crystal, symmetry, method, mixing enthalpy with respect to C2/m InBiS and C2/m GaBiS [meV per atom]
monoclinic ordered In0.5Ga0.5BiS, Cm, HSE06+D3(BJ), 4.971